First-principles data

| Formula | Symmetry | Case | Theory | Remark | Result |
|---|---|---|---|---|---|
| BiAuNa2 | Cmcm | conduction-band electrons | HSE06+SOC | - | thermopower at 600 K for a doping level of 1e+18 cm⁻³ -199 μV/K; thermopower at 600 K for a doping level of 1e+19 cm⁻³ -302 μV/K; thermopower at 600 K for a doping level of 1e+20 cm⁻³ -137 μV/K; thermopower at 600 K for a doping level of 1e+21 cm⁻³ -54 μV/K |
| half-Heusler ScAuSn | F-43m | holes | HSE06+SOC | - | thermopower at 600 K for a doping level of 1e+18 cm⁻³ -21 μV/K; thermopower at 600 K for a doping level of 1e+19 cm⁻³ 55 μV/K; thermopower at 600 K for a doping level of 1e+20 cm⁻³ 162 μV/K; thermopower at 600 K for a doping level of 1e+21 cm⁻³ 53 μV/K |
| Zn2MgO3 | Imm2 | holes | HSE06+SOC | - | thermopower at 600 K for a doping level of 1e+18 cm⁻³ 752 μV/K; thermopower at 600 K for a doping level of 1e+19 cm⁻³ 554 μV/K; thermopower at 600 K for a doping level of 1e+20 cm⁻³ 359 μV/K; thermopower at 600 K for a doping level of 1e+21 cm⁻³ 186 μV/K |
| SnZnCu2Te3Se | Cm | conduction-band electrons | r2SCAN+SOC | The undoped crystal's own electrons and holes change the coefficient by 10 μV/K or more up to 10¹⁹ per cm³ at 300 K, up to 10²⁰ at 600 K and up to 10²⁰ at 900 K, and the second set's often at heavier doping and lower temperature too. Those values, of which some even have their sign reversed, hang on the overlap, and on giving electrons and holes the same relaxation time. r2SCAN can close a real gap. HSE06 gives these bands a gap of 0.27 eV | thermopower at 600 K for a doping level of 1e+18 cm⁻³ -8 μV/K; thermopower at 600 K for a doping level of 1e+19 cm⁻³ -18 μV/K; thermopower at 600 K for a doping level of 1e+20 cm⁻³ -79 μV/K; thermopower at 600 K for a doping level of 1e+21 cm⁻³ -48 μV/K |
| HgTlAsS3 | Cmce | holes | r2SCAN+SOC | - | thermopower at 600 K for a doping level of 1e+18 cm⁻³ 690 μV/K; thermopower at 600 K for a doping level of 1e+19 cm⁻³ 492 μV/K; thermopower at 600 K for a doping level of 1e+20 cm⁻³ 298 μV/K; thermopower at 600 K for a doping level of 1e+21 cm⁻³ 122 μV/K |
| VSbO2F6 | P-1 | holes | r2SCAN+SOC | The holes are so heavy that they may hop rather than move in bands, which the calculation assumes | thermopower at 600 K for a doping level of 1e+18 cm⁻³ 780 μV/K; thermopower at 600 K for a doping level of 1e+19 cm⁻³ 582 μV/K; thermopower at 600 K for a doping level of 1e+20 cm⁻³ 383 μV/K; thermopower at 600 K for a doping level of 1e+21 cm⁻³ 176 μV/K |
| AlGa2InS6 | C2/c | conduction-band electrons | r2SCAN+SOC | - | thermopower at 600 K for a doping level of 1e+18 cm⁻³ -497 μV/K; thermopower at 600 K for a doping level of 1e+19 cm⁻³ -309 μV/K; thermopower at 600 K for a doping level of 1e+20 cm⁻³ -161 μV/K; thermopower at 600 K for a doping level of 1e+21 cm⁻³ -60 μV/K |
| BiIn3S4 | Cc | holes | HSE06+SOC | - | thermopower at 600 K for a doping level of 1e+18 cm⁻³ 663 μV/K; thermopower at 600 K for a doping level of 1e+19 cm⁻³ 465 μV/K; thermopower at 600 K for a doping level of 1e+20 cm⁻³ 273 μV/K; thermopower at 600 K for a doping level of 1e+21 cm⁻³ 95 μV/K |
| yavapaiite-type BaZrP2O8 | - | holes | HSE06+SOC | - | thermopower at 600 K for a doping level of 1e+18 cm⁻³ 787 μV/K; thermopower at 600 K for a doping level of 1e+19 cm⁻³ 589 μV/K; thermopower at 600 K for a doping level of 1e+20 cm⁻³ 391 μV/K; thermopower at 600 K for a doping level of 1e+21 cm⁻³ 196 μV/K |
| La2Ni5C3 | P4/mbm | holes | r2SCAN+SOC | The undoped crystal's own electrons and holes change the coefficient by 10 μV/K or more up to 10²¹ per cm³ at 300 K, up to 10²¹ at 600 K and up to 10²¹ at 900 K, and the second set's often at heavier doping and lower temperature too. Those values hang on the overlap, and on giving electrons and holes the same relaxation time. r2SCAN can close a real gap | thermopower at 600 K for a doping level of 1e+18 cm⁻³ 39 μV/K; thermopower at 600 K for a doping level of 1e+19 cm⁻³ 40 μV/K; thermopower at 600 K for a doping level of 1e+20 cm⁻³ 45 μV/K; thermopower at 600 K for a doping level of 1e+21 cm⁻³ 79 μV/K |
| Ir2TaScSb2 | Pmn21 | conduction-band electrons | HSE06+SOC | - | thermopower at 600 K for a doping level of 1e+18 cm⁻³ -534 μV/K; thermopower at 600 K for a doping level of 1e+19 cm⁻³ -338 μV/K; thermopower at 600 K for a doping level of 1e+20 cm⁻³ -165 μV/K; thermopower at 600 K for a doping level of 1e+21 cm⁻³ -58 μV/K |
| Sr2BaAs2 | P-3m1 | conduction-band electrons | r2SCAN+SOC | - | thermopower at 600 K for a doping level of 1e+18 cm⁻³ -653 μV/K; thermopower at 600 K for a doping level of 1e+19 cm⁻³ -456 μV/K; thermopower at 600 K for a doping level of 1e+20 cm⁻³ -263 μV/K; thermopower at 600 K for a doping level of 1e+21 cm⁻³ -104 μV/K |
| Ag2ZnGeSe4 | I-4 | holes | r2SCAN+SOC | The undoped crystal's own electrons and holes change the coefficient by 10 μV/K or more up to 10¹⁹ per cm³ at 900 K, and the second set's often at heavier doping and lower temperature too. Those values, of which some even have their sign reversed, hang on the gap, and on giving electrons and holes the same relaxation time. r2SCAN usually makes a gap too narrow. HSE06 gives these bands a gap of 1.23 eV | thermopower at 600 K for a doping level of 1e+18 cm⁻³ 613 μV/K; thermopower at 600 K for a doping level of 1e+19 cm⁻³ 425 μV/K; thermopower at 600 K for a doping level of 1e+20 cm⁻³ 248 μV/K; thermopower at 600 K for a doping level of 1e+21 cm⁻³ 117 μV/K |
| CdMg3Se4 | P-43m | conduction-band electrons | r2SCAN+SOC | - | thermopower at 600 K for a doping level of 1e+18 cm⁻³ -377 μV/K; thermopower at 600 K for a doping level of 1e+19 cm⁻³ -190 μV/K; thermopower at 600 K for a doping level of 1e+20 cm⁻³ -60 μV/K |
| Pb2Se5 | P1 | holes | r2SCAN+SOC | The undoped crystal's own electrons and holes change the coefficient by 10 μV/K or more up to 10¹⁸ per cm³ at 300 K, up to 10¹⁹ at 600 K and up to 10²⁰ at 900 K, and the second set's often at heavier doping and lower temperature too. Those values, of which some even have their sign reversed, hang on the gap, and on giving electrons and holes the same relaxation time. r2SCAN usually makes a gap too narrow. HSE06 gives these bands a gap of 0.59 eV | thermopower at 600 K for a doping level of 1e+18 cm⁻³ -128 μV/K; thermopower at 600 K for a doping level of 1e+19 cm⁻³ 73 μV/K; thermopower at 600 K for a doping level of 1e+20 cm⁻³ 205 μV/K; thermopower at 600 K for a doping level of 1e+21 cm⁻³ 101 μV/K |
| Cd2MgO3 | Cmc21 | holes | r2SCAN+SOC | The undoped crystal's own electrons and holes change the coefficient by 10 μV/K or more up to 10¹⁸ per cm³ at 900 K, and the second set's often at heavier doping and lower temperature too. Those values hang on the gap, and on giving electrons and holes the same relaxation time. r2SCAN usually makes a gap too narrow. HSE06 gives these bands a gap of 2.27 eV | thermopower at 600 K for a doping level of 1e+18 cm⁻³ 797 μV/K; thermopower at 600 K for a doping level of 1e+19 cm⁻³ 599 μV/K; thermopower at 600 K for a doping level of 1e+20 cm⁻³ 403 μV/K; thermopower at 600 K for a doping level of 1e+21 cm⁻³ 219 μV/K |
| NaLiSi2O5·2H2O | C2/c | holes | r2SCAN+SOC | - | thermopower at 600 K for a doping level of 1e+18 cm⁻³ 795 μV/K; thermopower at 600 K for a doping level of 1e+19 cm⁻³ 597 μV/K; thermopower at 600 K for a doping level of 1e+20 cm⁻³ 399 μV/K; thermopower at 600 K for a doping level of 1e+21 cm⁻³ 202 μV/K |
| Ruddlesden-Popper TiYNaO4 | Pbcm | conduction-band electrons | r2SCAN+SOC | - | thermopower at 600 K for a doping level of 1e+18 cm⁻³ -632 μV/K; thermopower at 600 K for a doping level of 1e+19 cm⁻³ -434 μV/K; thermopower at 600 K for a doping level of 1e+20 cm⁻³ -236 μV/K; thermopower at 600 K for a doping level of 1e+21 cm⁻³ -60 μV/K |
| VTaO5 | Pnma | holes | r2SCAN+SOC | - | thermopower at 600 K for a doping level of 1e+18 cm⁻³ 750 μV/K; thermopower at 600 K for a doping level of 1e+19 cm⁻³ 551 μV/K; thermopower at 600 K for a doping level of 1e+20 cm⁻³ 353 μV/K; thermopower at 600 K for a doping level of 1e+21 cm⁻³ 154 μV/K |
| CaMg3O4 | Pmmm | electrons | r2SCAN+SOC | - | thermopower at 600 K for a doping level of 1e+18 cm⁻³ -453 μV/K; thermopower at 600 K for a doping level of 1e+19 cm⁻³ -260 μV/K; thermopower at 600 K for a doping level of 1e+20 cm⁻³ -97 μV/K |
| CrHgO4 | Cmcm | holes | r2SCAN+SOC | - | thermopower at 600 K for a doping level of 1e+18 cm⁻³ 734 μV/K; thermopower at 600 K for a doping level of 1e+19 cm⁻³ 536 μV/K; thermopower at 600 K for a doping level of 1e+20 cm⁻³ 344 μV/K; thermopower at 600 K for a doping level of 1e+21 cm⁻³ 177 μV/K |
| ReTi2B2 | P4/mbm | holes | r2SCAN+SOC | The undoped crystal's own electrons and holes change the coefficient by 10 μV/K or more up to 10²¹ per cm³ at 300 K, up to 10²¹ at 600 K and up to 10²¹ at 900 K, and the second set's often at heavier doping and lower temperature too. Those values hang on the overlap, and on giving electrons and holes the same relaxation time. r2SCAN can close a real gap. HSE06 gives these bands no gap | thermopower at 600 K for a doping level of 1e+18 cm⁻³ 6 μV/K; thermopower at 600 K for a doping level of 1e+19 cm⁻³ 6 μV/K; thermopower at 600 K for a doping level of 1e+20 cm⁻³ 6 μV/K; thermopower at 600 K for a doping level of 1e+21 cm⁻³ 9 μV/K |
| MgAg2SiS4 | I-42m | conduction-band electrons | HSE06+SOC | - | thermopower at 600 K for a doping level of 1e+18 cm⁻³ -410 μV/K; thermopower at 600 K for a doping level of 1e+19 cm⁻³ -219 μV/K; thermopower at 600 K for a doping level of 1e+20 cm⁻³ -74 μV/K |
| Ta2Zn2O7 | C2/m | conduction-band electrons | HSE06+SOC | - | thermopower at 600 K for a doping level of 1e+18 cm⁻³ -632 μV/K; thermopower at 600 K for a doping level of 1e+19 cm⁻³ -435 μV/K; thermopower at 600 K for a doping level of 1e+20 cm⁻³ -242 μV/K; thermopower at 600 K for a doping level of 1e+21 cm⁻³ -87 μV/K |
| stannite-type SnMgCu2Se4 | - | holes | r2SCAN+SOC | The undoped crystal's own electrons and holes change the coefficient by 10 μV/K or more up to 10¹⁸ per cm³ at 300 K, up to 10¹⁹ at 600 K and up to 10²⁰ at 900 K, and the second set's often at heavier doping and lower temperature too. Those values, of which some even have their sign reversed, hang on the gap, and on giving electrons and holes the same relaxation time. r2SCAN usually makes a gap too narrow. HSE06 gives these bands a gap of 0.91 eV | thermopower at 600 K for a doping level of 1e+18 cm⁻³ -94 μV/K; thermopower at 600 K for a doping level of 1e+19 cm⁻³ 248 μV/K; thermopower at 600 K for a doping level of 1e+20 cm⁻³ 286 μV/K; thermopower at 600 K for a doping level of 1e+21 cm⁻³ 130 μV/K |
| orthorhombic KSCN | - | holes | HSE06+SOC | - | thermopower at 600 K for a doping level of 1e+18 cm⁻³ 707 μV/K; thermopower at 600 K for a doping level of 1e+19 cm⁻³ 509 μV/K; thermopower at 600 K for a doping level of 1e+20 cm⁻³ 312 μV/K; thermopower at 600 K for a doping level of 1e+21 cm⁻³ 126 μV/K |
| chalcopyrite BeGeAs2 | - | conduction-band electrons | HSE06+SOC | - | thermopower at 600 K for a doping level of 1e+18 cm⁻³ -529 μV/K; thermopower at 600 K for a doping level of 1e+19 cm⁻³ -334 μV/K; thermopower at 600 K for a doping level of 1e+20 cm⁻³ -165 μV/K; thermopower at 600 K for a doping level of 1e+21 cm⁻³ -89 μV/K |
| rock-salt ScP | Fm-3m | holes | r2SCAN+SOC | The undoped crystal's own electrons and holes change the coefficient by 10 μV/K or more up to 10²¹ per cm³ at 300 K, up to 10²¹ at 600 K and up to 10²¹ at 900 K, and the second set's often at heavier doping and lower temperature too. Those values, of which some even have their sign reversed, hang on the overlap, and on giving electrons and holes the same relaxation time. r2SCAN can close a real gap. HSE06 gives these bands no gap | thermopower at 600 K for a doping level of 1e+18 cm⁻³ -8 μV/K; thermopower at 600 K for a doping level of 1e+19 cm⁻³ -8 μV/K; thermopower at 600 K for a doping level of 1e+20 cm⁻³ -7 μV/K; thermopower at 600 K for a doping level of 1e+21 cm⁻³ 0 μV/K |
| ZnCaOSe | P63mc | holes | r2SCAN+SOC | - | thermopower at 600 K for a doping level of 1e+18 cm⁻³ 568 μV/K; thermopower at 600 K for a doping level of 1e+19 cm⁻³ 373 μV/K; thermopower at 600 K for a doping level of 1e+20 cm⁻³ 198 μV/K; thermopower at 600 K for a doping level of 1e+21 cm⁻³ 88 μV/K |
| scheelite-type MoCaO4 | - | conduction-band electrons | r2SCAN+SOC | - | thermopower at 600 K for a doping level of 1e+18 cm⁻³ -724 μV/K; thermopower at 600 K for a doping level of 1e+19 cm⁻³ -526 μV/K; thermopower at 600 K for a doping level of 1e+20 cm⁻³ -329 μV/K; thermopower at 600 K for a doping level of 1e+21 cm⁻³ -147 μV/K |
| Sn2O3 | C2/m | holes | r2SCAN+SOC | - | thermopower at 600 K for a doping level of 1e+18 cm⁻³ 709 μV/K; thermopower at 600 K for a doping level of 1e+19 cm⁻³ 511 μV/K; thermopower at 600 K for a doping level of 1e+20 cm⁻³ 313 μV/K; thermopower at 600 K for a doping level of 1e+21 cm⁻³ 123 μV/K |
| Ho3AlC | Pm-3m | holes | HSE06 | - | thermopower at 600 K for a doping level of 1e+18 cm⁻³ -31 μV/K; thermopower at 600 K for a doping level of 1e+19 cm⁻³ -30 μV/K; thermopower at 600 K for a doping level of 1e+20 cm⁻³ -11 μV/K; thermopower at 600 K for a doping level of 1e+21 cm⁻³ 72 μV/K |